Within DFT-PBE, Zn2HgSSe2 in I-4m2 is found to have a unit cell volume (12 atoms) of 294.3 Å³ and a volume per atom of 24.52 Å³. Ti2WS6 in P-31m was studied in DFT (LDA) (remark: doubtful), where its unit cell volume equals 158.6 Å³, its number of atoms in the cell equals 9 and its volume per atom equals 17.62 Å³. rock-salt HoTe in Fm-3m was studied in DFT (r2SCAN), where its unit cell volume (8 atoms) equals 227.7 Å³. AlSb in P63/mmc was studied in DFT-PBEsol, where its unit cell volume (Z = 2) equals 92.54 Å³ and its volume per atom equals 23.13 Å³. Sn6CaSr2 in C2/m was studied in DFT (r2SCAN), where its unit cell volume equals 559.1 Å³ and its number of atoms in the cell equals 18. Within vdW-DF, Ge5C in P3m1 is found to have a unit cell volume of 130.2 Å³, a number of formula units Z of 1 and a volume per atom of 21.70 Å³. Within DFT-PBEsol, AgScO2 in P3m1 is found to have a unit cell volume (4 atoms) of 59.79 Å³ and a volume per atom of 14.95 Å³. Li2Ag3NaSb2 in P3m1 was studied in hybrid DFT (HSE06), where its unit cell volume equals 169.7 Å³ and its number of formula units Z equals 1. Within DFT-PBEsol, Mg4As7P in P1 is found to have a unit cell volume of 316.0 Å³ and a number of formula units Z of 1. ZnAg3Zr4Bi4 in I4mm was studied in BEEF-vdW, where its unit cell volume (Z = 2) equals 592.8 Å³. Zn6CdCaS8 in P-42m was studied in MACE-MPA-0 (machine-learned potential), where its unit cell volume equals 354.7 Å³, its number of atoms in the cell equals 16 and its volume per atom equals 22.17 Å³. 1T-MoS2 was studied in r2SCAN+rVV10, where its unit cell volume (Z = 1) equals 53.58 Å³.